{"compound": "rhombohedral EuCN2 (europium(II) carbodiimide)", "space_group": "R-3m", "method": "r2SCAN+rVV10", "volumetric mass density [g/cm³]": 4.90, "energy relative to competing phases [meV per atom]": -186, "atomisation energy per atom [eV per atom]": 5.89, "density of states at the Fermi energy [per eV per atom]": 0.04}
{"compound": "tetragonal MoSiP", "space_group": "P4/nmm", "method": "r2SCAN meta-GGA", "volumetric mass density [g/cm³]": 6.02, "atomisation energy per atom [eV per atom]": 4.87, "density of states at the Fermi energy [per eV per atom]": 0.517}
{"compound": "hexagonal U5IrBi3", "space_group": "P63/mcm", "method": "GGA-PBE", "volumetric mass density [g/cm³]": 14.06, "energy relative to competing phases [meV per atom]": 103, "atomisation energy per atom [eV per atom]": 5.16, "density of states at the Fermi energy [per eV per atom]": 2.72}
{"compound": "rhombohedral SrHfO3 (strontium hafnium oxide)", "space_group": "R-3c", "experimental value": "SrHfO3 (orthorhombic perovskite, Pnma): density 7.6 g/cm³", "method": "r2SCAN meta-GGA", "volumetric mass density [g/cm³]": 7.61, "energy relative to competing phases [meV per atom]": -44, "atomisation energy per atom [eV per atom]": 6.98}
{"compound": "orthorhombic Ag3CuS2", "space_group": "Pmmn", "experimental value": "Ag3CuS2 (jalpaite, I41/amd): density 6.82 g/cm³", "method": "r2SCAN meta-GGA", "volumetric mass density [g/cm³]": 6.17, "energy relative to competing phases [meV per atom]": 27, "atomisation energy per atom [eV per atom]": 3.20}
{"compound": "D03-ordered triiron aluminide", "experimental value": "density 6.72 g/cm³", "method": "r2SCAN meta-GGA", "volumetric mass density [g/cm³]": 6.67, "atomisation energy per atom [eV per atom]": 4.54, "density of states at the Fermi energy [per eV per atom]": 1.13}
{"compound": "monoclinic TlAg2AuTe2", "space_group": "C2/m", "method": "r2SCAN+rVV10", "volumetric mass density [g/cm³]": 9.38, "energy relative to competing phases [meV per atom]": 32, "atomisation energy per atom [eV per atom]": 3.05}
{"compound": "B1 burnt lime", "experimental value": "density 3.34 g/cm³ (cubic, 298 K), a = 4.811 Å (fcc, 298 K)", "method": "GGA-PBEsol", "volumetric mass density [g/cm³]": 3.419, "average nearest-neighbor distance [angstrom]": 2.388, "lattice constant a [angstrom]": 4.776, "mean distance d_avg of the 6 nearest atoms from the Ca site [angstrom]": 2.388}
{"compound": "tetragonal CsNa4Hg", "space_group": "I4/mcm", "method": "r2SCAN meta-GGA", "volumetric mass density [g/cm³]": 2.52, "atomisation energy per atom [eV per atom]": 0.99}
{"compound": "hexagonal CsIr2In6Ga3", "space_group": "P6/mmm", "method": "r2SCAN meta-GGA", "volumetric mass density [g/cm³]": 8.59, "energy relative to competing phases [meV per atom]": -40, "atomisation energy per atom [eV per atom]": 3.54, "density of states at the Fermi energy [per eV per atom]": 0.28}
{"compound": "cubic Ru2ZnTe", "space_group": "Fm-3m", "method": "r2SCAN meta-GGA", "volumetric mass density [g/cm³]": 10.92, "energy relative to competing phases [meV per atom]": 358, "atomisation energy per atom [eV per atom]": 4.01, "density of states at the Fermi energy [per eV per atom]": 0.18}
{"compound": "U5Ni3C", "space_group": "Ama2", "method": "r2SCAN meta-GGA", "volumetric mass density [g/cm³]": 13.97, "atomisation energy per atom [eV per atom]": 5.43, "density of states at the Fermi energy [per eV per atom]": 1.39}
{"compound": "cubic BaB6 (barium boride)", "space_group": "Pm-3m", "experimental value": "density 4.36 g/cm³ (cubic, 289 K)", "method": "r2SCAN meta-GGA", "volumetric mass density [g/cm³]": 4.32, "atomisation energy per atom [eV per atom]": 6.10, "density of states at the Fermi energy [per eV per atom]": 0.01}
{"compound": "orthorhombic HfOsB", "space_group": "Pnma", "method": "r2SCAN meta-GGA", "volumetric mass density [g/cm³]": 15.80, "energy relative to competing phases [meV per atom]": 190, "atomisation energy per atom [eV per atom]": 7.49, "density of states at the Fermi energy [per eV per atom]": 0.15}
{"compound": "orthorhombic CaBiO2I", "space_group": "Amm2", "method": "r2SCAN+rVV10", "volumetric mass density [g/cm³]": 6.05, "energy relative to competing phases [meV per atom]": 51, "atomisation energy per atom [eV per atom]": 4.38}
{"compound": "tetragonal Na2Al2SiSn", "space_group": "P4mm", "method": "GGA-PBE", "volumetric mass density [g/cm³]": 2.928, "average nearest-neighbor distance [angstrom]": 2.835, "lattice constant a [angstrom]": 4.271, "c-axis lattice parameter [angstrom]": 7.673, "mean distance d_avg of the 4 nearest atoms from the Sn site [angstrom]": 2.811}
{"compound": "orthorhombic CsB3O5 (caesium triborate)", "space_group": "P212121", "experimental value": "density 3.357 g/cm³ (single crystal, calculated from X-ray cell)", "method": "r2SCAN meta-GGA", "volumetric mass density [g/cm³]": 3.31, "energy relative to competing phases [meV per atom]": -22, "atomisation energy per atom [eV per atom]": 6.31}
{"compound": "cubic GeSe (germanium(II) selenide)", "space_group": "F-43m", "experimental value": "GeSe (orthorhombic, Pnma): density 5.6 g/cm³ (298 K)", "method": "rev-vdW-DF2", "volumetric mass density [g/cm³]": 4.015, "average nearest-neighbor distance [angstrom]": 2.731, "lattice constant a [angstrom]": 6.306, "shortest distance between germanium and a neighbouring atom [angstrom]": 2.731}
{"compound": "tetragonal NdRh2Sb2", "space_group": "P4/nmm", "method": "r2SCAN meta-GGA", "volumetric mass density [g/cm³]": 9.22, "energy relative to competing phases [meV per atom]": -10, "density of states at the Fermi energy [per eV per atom]": 0.48}
{"compound": "In2AlSb3", "space_group": "I-4m2", "method": "GGA-PBEsol", "volumetric mass density [g/cm³]": 5.254, "average nearest-neighbor distance [angstrom]": 2.751, "lattice constant a [angstrom]": 4.531, "c-axis lattice parameter [angstrom]": 19.15, "mean distance d_avg of the 4 nearest atoms from the Sb site [angstrom]": 2.772}
{"compound": "cubic Rb2CuRhCl6", "space_group": "Fm-3m", "method": "r2SCAN+rVV10", "volumetric mass density [g/cm³]": 4.03, "atomisation energy per atom [eV per atom]": 3.41}
{"compound": "cubic SrPuF6", "space_group": "Fm-3m", "method": "r2SCAN meta-GGA", "volumetric mass density [g/cm³]": 3.89, "atomisation energy per atom [eV per atom]": 5.22}
{"compound": "tetragonal BaPd2Al2", "space_group": "I4/mmm", "method": "r2SCAN meta-GGA", "volumetric mass density [g/cm³]": 6.11, "energy relative to competing phases [meV per atom]": 63, "atomisation energy per atom [eV per atom]": 4.18, "density of states at the Fermi energy [per eV per atom]": 0.46}
{"compound": "cubic MgIr2Si", "space_group": "Fm-3m", "method": "GGA-PBEsol", "volumetric mass density [g/cm³]": 13.64, "density of states at the Fermi energy [per eV per atom]": 0.24}